{"formula": "Pb(001)/Ta-terminated TaB2(0001)", "xc": "r2SCAN+rVV10", "ideal work of separation [J/m2]": 2.51, "work of adhesion Wad (at most 2γ_metal) [J/m2]": 0.93, "equilibrium wetting angle θeq [deg]": 0, "interfacial separation [Å]": 2.41}
{"formula": "crystalline NiW on amorphous ZrO2 with 2 O/nm² between them", "xc": "r²SCAN", "remark": "a learned potential made the glass; this method failed its lab check", "metal gate effective work function [eV]": 4.228}
{"formula": "Ga2SnV9", "sg": "Pmmm", "xc": "r²SCAN", "⟨V_Bader⟩(V) [Å3]": 12.7, "⟨V_Bader⟩(Ga) [Å3]": 17.8, "⟨V_Bader⟩(Sn) [Å3]": 22.0}
{"formula": "barium tetratitanate (BaTi4O9)", "sg": "Pmmn", "case": "V_{Ba}, at the chemical potential limit most favorable to the defect", "xc": "r2SCAN with HSE06 band edges", "ΔHf (EF = E_VBM + Eg/2) [eV]": 0.90}
{"formula": "hafnium nitride (HfN)", "sg": "P63/mmc", "xc": "r²SCAN", "bulk modulus [GPa]": 276, "measured": "HfN (rock salt, Fm-3m): bulk modulus = 306 GPa (from single-crystal elastic constants)"}
{"formula": "Ba2CsS5U", "sg": "Immm", "xc": "r2SCAN+rVV10", "n-type DOS effective mass [m_e]": 5.4, "conduction-band effective DOS at 300 K [cm^-3]": 3.2e+20, "splitting between the lowest CB and the next like-spin CB [eV]": 0.01, "density-of-states mass md* for holes [m_e]": 21, "effective density of states for holes at T = 300 K [cm^-3]": 2.5e+21, "ΔE to next VB (same spin) [eV]": 0.20}
{"formula": "BaMg2Sb2", "sg": "I4/mmm", "xc": "TPSSh", "calculated band gap [eV]": 0.83}
{"formula": "AlMoO8Sr4", "sg": "Cmmm", "xc": "r2SCAN+U", "effective mass of electrons along the crystallographic a axis [m_e]": 0.72, "conduction-band effective mass along c [m_e]": 1.1}
{"formula": "lanthanum hafnate pyrochlore", "xc": "r²SCAN", "magnitude of the Hf quadrupole coupling constant [MHz]": 2043, "highest pure quadrupole resonance frequency of hafnium [MHz]": 438}
{"formula": "As2Se2Te", "sg": "R3m", "xc": "r2SCAN+rVV10", "remark": "has imaginary modes", "most imaginary phonon frequency [cm-1]": -32, "phonon cutoff frequency [cm-1]": 236}
{"formula": "Cu3SbSn2", "sg": "P4/mmm", "xc": "HSE", "remark": "doubtful: it includes the strain energy of another functional's geometry", "ΔHf [eV atom⁻¹]": 0.21}
{"formula": "In3Ti2", "sg": "P4/m", "xc": "r²SCAN", "elastic stiffness C16 [GPa]": -3.7}
{"formula": "Bi2S2Te", "sg": "R3m", "case": "Te_{Bi}, 3a site (0, 0, 0), most favorable growth conditions for the defect", "xc": "r2SCAN+rVV10 with HSE06 band edges", "defect formation energy of the +1 charge state for EF at the valence band edge [eV]": -0.30, "defect formation energy of the 0 charge state for EF at the valence band edge [eV]": 0.86, "defect formation energy of the -1 charge state for EF at the valence band edge [eV]": 2.16}
{"formula": "GeORbSe2Tl", "sg": "C2/m", "xc": "r2SCAN+rVV10", "electric field gradient (EFG) Vzz at germanium nuclei [×10²¹ V/m²]": 8.89, "Ge quadrupolar asymmetry parameter ηQ": 0.36, "magnitude of the Ge quadrupole coupling constant [MHz]": 42.1, "highest pure quadrupole resonance frequency of germanium [MHz]": 6.95, "electric field gradient (EFG) Vzz at oxygen nuclei [×10²¹ V/m²]": -9.02, "O quadrupolar asymmetry parameter ηQ": 0.96}
{"formula": "CaSn", "sg": "Cmcm", "xc": "r²SCAN", "intraband plasma frequency [eV]": 2.92, "√⟨v_F²⟩ [×10⁵ m/s]": 4.95, "λ × ρ0 [×10⁻¹⁶ Ω m²]": 31.7, "minimum plasma frequency [eV]": 2.31, "maximum plasma frequency [eV]": 3.23, "figure of merit ρλ along the optimal transport axis [×10⁻¹⁶ Ω m²]": 25.0}
{"formula": "Sr2CaSnTe2Se2", "sg": "P2/m", "xc": "r²SCAN", "remark": "without LO-TO splitting", "top zone-centre optical mode [cm-1]": 210}